Calculated properties

Within r2SCAN+rVV10, Ag2Be2SnS5 (P21) is found to have a cell volume V (20 atoms) of 387.8 Å³ and a volume per atom of 19.39 Å³.

Au1 Cu1 Pd1 Sn1 (P3m1, #156) was studied in PET-OMat-S (machine-learned potential), where its cell volume V (Z = 1) equals 76.78 Å³.

RbCdBiF6 (P312) was studied in r2SCAN, where its cell volume V (Z = 1) equals 185.8 Å³ and its volume per atom equals 20.64 Å³.

Within PBE, WCoP (Pnma) is found to have a cell volume V of 146.5 Å³, a number of atoms in the cell of 12 and a volume per atom of 12.21 Å³.

Cd4 S1 Te4 Zn1 (R3m, #160) was studied in r2SCAN, where its cell volume V (hexagonal axes, 30 atoms) equals 954.1 Å³ and its volume per atom equals 31.80 Å³.

Within PBE, Co3PdH (Pm-3m) is found to have a cell volume V of 50.20 Å³ and a number of atoms in the cell of 5.

Within r2SCAN, N5 W1 Y3 (Pnma, #62) is found to have a cell volume V of 1106 Å³ and a number of atoms in the cell of 72.

CsCl-type rubidium iodide was studied in r2SCAN, where its cell volume V (Z = 1) equals 86.77 Å³.